Simulation summary

Q: What does r2SCAN+rVV10 shifted to the HSE06 gap give for Rb2SrCl6 in C2/m?
A: The refractive index at 589 nm in a direction 7° from the a axis is 1.59, the refractive index at 589 nm for light polarized along b is 1.60 and the refractive index at 589 nm for light polarized nearly perpendicular to the ab plane is 2.05.

Q: What does r2SCAN + spin-orbit coupling give for conduction electrons in Sr3In5 in Cmcm (remark: The undoped crystal's own electrons and holes change the coefficient by 10 μV/K or more up to 10²¹ per cm³ at 300 K, up to 10²¹ at 600 K and up to 10²¹ at 900 K, and the second set's often at heavier doping and lower temperature too. Those values, of which some even have their sign reversed, hang on the overlap, and on giving electrons and holes the same relaxation time. r2SCAN can close a real gap. HSE06 gives these bands no gap)?
A: The S (600 K, doping 1e+18 cm⁻³) is 13 μV/K, the S (600 K, doping 1e+19 cm⁻³) is 13 μV/K, the S (600 K, doping 1e+20 cm⁻³) is 14 μV/K and the S (600 K, doping 1e+21 cm⁻³) is 22 μV/K.

Q: What does HSE06 hybrid DFT give for Cs2Pb2O3 in Cmcm?
A: The volume per atom is 27.8 Å^3/atom.

Q: What does mBJ give for BaSi2 in P4332?
A: The computed maximum bandgap in the neighbourhood of the Fermi energy is 0.330 eV and the computed energy gap between occupied and unoccupied states is 0.330 eV.
When BaSi2 (orthorhombic) is measured, the band gap is 1.3 eV (polycrystal, resistivity vs temperature).

Task: estimate the r2SCAN meta-GGA result for CuAu5 in Imm2.
Answer: magnetic moment 0.00 μB per atom

Q: What does HSE06 hybrid DFT give for Au5Ni in P4/mmm?
A: The min. optical phonon freq. at Γ (imag. as negative) is 46.74 1/cm.

Task: estimate the HSE06 hybrid DFT result for RbHoTe2 in R-3m (remark: 4f levels left out).
Answer: computed energy band gap 1.96 eV

Q: What does r2SCAN+rVV10 give for Sc2MnAlBi in Cmcm?
A: The volumetric mass density is 6.13 g/cm^3, the energy relative to the most stable decomposition products is 63 meV atom⁻¹, the atomisation energy per atom is 4.16 eV/atom and the Fermi-level density of states is 0.45 per eV per atom.

Task: estimate the DFT (PBEsol) result for Zr7NbNi8BAs7 in Pm.
Answer: volumetric mass density 8.29 g/cm^3, energy relative to the most stable decomposition products 42 meV atom⁻¹ and Fermi-level density of states 0.48 per eV per atom

Q: What does r2SCAN+rVV10 give for Pd2InF8 in C2/m (remark: has imaginary modes; may be too low, without LO-TO splitting)?
A: The frequency of the highest phonon mode is 627 1/cm.

Q: What does HSE06 hybrid DFT give for Ga3AlNAs3 in Pm (biaxial ε∥ = +1%, (001) plane)?
A: The volume per atom is 19.5 Å^3/atom.

Q: What does r2SCAN+rVV10 give for C7H4OCl2 in P21?
A: The ⟨V_Bader⟩(C) is 9.7 Å^3, the ⟨V_Bader⟩(H) is 6.3 Å^3, the ⟨V_Bader⟩(O) is 17.8 Å^3 and the ⟨V_Bader⟩(Cl) is 28.7 Å^3.

Task: estimate the HSE06 hybrid DFT result for the (100) surface of FrK2NbO4 in I-42m (13.0 Å film).
Answer: computed minimum direct band gap 4.356 eV

Task: estimate the r2SCAN meta-GGA result for PrYbS3 in Cmcm (at a temperature of 300 K).
Answer: median free path ℓ of the phonons that carry heat 20 nm, median phonon group velocity (heat-carrying modes) 2.1 km s⁻¹ and median lifetime of the phonons responsible for heat conduction 10 ps

Task: estimate the rSCAN result for B5AlN4P2 in R3.
Answer: volume per atom 8.9 Å^3/atom

Q: What does r2SCAN with HSE06's shift give for amorphous Si59Al32Ti9 oxide (remark: a learned potential made the glass)?
A: The computed Tauc gap is 4.717 eV and the index of refraction at 633 nm is 1.592.

Q: What does r2SCAN meta-GGA give for LaCuW2O8 in P-1?
A: The electron polaron coupling constant α is 4.72, the electron-polaron binding energy Eb is 256 meV, the Fröhlich coupling constant α for holes is 5.55 and the mean energy of the longitudinal polar phonons is 51 meV.

Task: estimate the PBEsol+DMFT result for Co4Ni3Ga in I4/mmm.
Answer: largest persistent d-electron local moment in the paramagnet 0.881 μ_B, largest equal-time local magnetic moment of any d shell 1.614 μ_B and mass enhancement factor 2.314

Task: estimate the r2SCAN meta-GGA result for HfFeSi3 in C2221.
Answer: E_form -0.47 eV/atom

Task: estimate the PBEsol+U result for CuWO3F2 in P21/m.
Answer: static dielectric constant 13.9

Q: What does r2SCAN+rVV10 and r2SCAN give for Ba2CaBi2 in Cmc21 (remark: signs depend on the cell's orientation)?
A: The piezo coefficient d15 is 3.3 pC/N, the piezo coefficient d24 is -9.3 pC/N, the piezo coefficient d31 is 1.9 pC/N, the piezo coefficient d32 is -13.6 pC/N and the piezo coefficient d33 is 16.4 pC/N.

Task: estimate the r2SCAN+rVV10 result for Nb3SiTe6 in Pnma (remark: the magnetic order is undecided).
Answer: highest magnetic moment on any atom 0.17 μ_B, μ_0M_s 0.02 T, absolute spin polarisation at the Fermi level 8 % and ferromagnetic stabilization energy relative to the lowest competing magnetic order 0.0 meV per magnetic atom

Task: estimate the r2SCAN with HSE06 band edges result for Cr incorporated on the Mg sublattice in MgGe2O5 in P-1 (in the growth limit that most favours this defect) (remark: further charges may be stable).
Answer: formation energy in the +4 charge state with the Fermi level at the valence band maximum -3.82 eV, formation energy in the +3 charge state with the Fermi level at the valence band maximum -3.96 eV, formation energy in the +2 charge state with the Fermi level at the valence band maximum -3.40 eV, formation energy in the +1 charge state with the Fermi level at the valence band maximum -2.66 eV and formation energy in the 0 charge state with the Fermi level at the valence band maximum 1.32 eV

Q: What does r2SCAN+SOC give for Sr3BN3 in P4/mmm?
A: The electron effective mass is 0.32 mₑ.